First-principles data

Compound & Functional & Calculated lowest direct band-gap energy E$_{dir}$ [eV] \\
\hline
ilmenite-type CaSnO$_{3}$ & DFT-HSE06 & 5.114 \\